Compound  Symmetry  System  Theory  Result
V4Mo4Cr  I4/mmm  -  r2SCAN  ε″ (interband, 3 eV) 24; ε″ (interband, 5 eV) 13
MgZnSi2As4  I-4, tetragonal  p-type conduction  r2SCAN with spin–orbit coupling  thermoelectric power (TEP) at 600 K with doping of 1e+18 per cubic centimetre 574 uV/K; thermoelectric power (TEP) at 600 K with doping of 1e+19 per cubic centimetre 381 uV/K; thermoelectric power (TEP) at 600 K with doping of 1e+20 per cubic centimetre 216 uV/K; thermoelectric power (TEP) at 600 K with doping of 1e+21 per cubic centimetre 99 uV/K
Sr2CoZnO2S2  P3m1  -  HSE06  volume 19 A^3/atom
Ga7BN8  Cm  Si on Ga's site, site 2a at 0.52 0 0.0, in the growth that favours it most  r2SCAN with HSE06 band edges  formation energy (E_F = E_g/2) -0.72 eV
NaCd2InS4 (sodium cadmium indium sulfide)  I-42m, tetragonal  -  PBEsol  onset of the high-absorption region (α ≥ 10/μm) 2.741 eV; reflectivity R(λ = 589 nm) 19.73 %; index of refraction at 589 nm 2.570; k (589 nm) 0.252; index of refraction at 193 nm 2.092; k (193 nm) 1.500
Sn4S4SeTe3  P3m1, trigonal  +2% biaxial strain parallel to (0001)  r2SCAN-L  electronic density of states near the Fermi level (within about 0.4 eV) 0.230 states/eV per atom
BaAgHgF6  P1  -  HSE06  computed E_gap 3.0 eV
CeAm3As4 (cerium americium arsenide)  Cmmm, orthorhombic  -  HSE06  computed bandgap E_g for a single spin orientation 0.48 eV